{"formula": "α-Ta5Si3", "xc": "DFT (r2SCAN)", "remark": "−3.35 eV on another face", "r²SCAN adsorption energy of N [eV]": -2.94}